Simulation summary

Calculations on ordered MgHf0.5Ti0.5 [No. 160] with DFT (r2SCAN) yield a calculated band gap of 0.0 eV.
Calculations on CH3OSCl [P21/c] with r2SCAN+rVV10 yield a heat of formation of -0.4 eV atom⁻¹.
Calculations on Ag5PO4F2 [No. 38] (under uniaxial strain of +3% in the [100] direction) with DFT (PBEsol) yield a calculated band gap of 0.0 eV.
Calculations on Pt2P [No. 36] with DFT (r2SCAN) yield a 5d-projected local density of states at the Fermi level per eV per platinum atom of 0.18 and a 3p-projected local density of states at the Fermi level per eV per phosphorus atom of 0.25.
With r2SCAN, with faces that a learned potential relaxed and DFT didn't, we obtain for Ti24Ge5N21 [No. 164] an E_form of a 5 nm particle from MLFF-relaxed slabs not re-relaxed in DFT of -1.537 eV atom⁻¹.
Calculations on Cs3VO(CO3)(O2)2 [No. 8] with DFT (r2SCAN) yield a band-gap shift per unit pressure of 25.2 meV/GPa, a calculated band gap volume deformation potential of -0.64 eV, a calculated direct band gap deformation potential ∂Eg,dir/∂ln V of -0.73 eV and an incompressibility K of 25.4 GPa.
With DFT (r2SCAN), we obtain for B2 CoAl a calculated band gap of 0.0 eV. In the lab, CoAl (Pm-3m) shows a band gap of 0 eV (metallic, no gap).
With r2SCAN+rVV10, we obtain for K2Rh2NpSe6 [C2/m] a magnetization M of 0.0 Bohr magnetons per atom.
Calculations on Sr2Co(SO3)3 [No. 2] (temperature: 300) with Boltzmann equation in PET-OMat, on a structure that the potential relaxed and DFT didn't yield a mean frequency-normalised phonon linewidth at room temperature from MLIP-based Boltzmann transport of 4.95 %, a coherence (tunnelling) conductivity normalised to total κL at room temperature (BTE, MLIP force constants) of 37.20 %, a four-phonon scattering rate normalized to the total rate for heat-carrying phonons at room temperature (BTE with MLP force constants) of 13.6 % and a phonon mean-free-path at a normalised accumulated thermal conductivity of 0.5 at room temperature (Peierls–Boltzmann equation, ML interatomic potential) of 7.1 nm.
Calculations on MgInGaSe4 [No. 82] with r2SCAN+rVV10 and r2SCAN yield a Fröhlich α (electrons) of 0.600, a conduction-band polaron binding energy of 17 meV, a polaron effective mass m*p (electron) of 0.23 m0, a hole Fröhlich parameter αh of 1.69 and a hole polaron stabilization energy of 49 meV.
With PBEsol0, we obtain for LiH3N3C3Se3Cl [No. 160] a calculated band gap of 2.6 eV.
With DFT (r2SCAN), we obtain for Ti3B4O6N4(2-1-13) surface [No. 149] a surface formation energy of 1.4 J m⁻².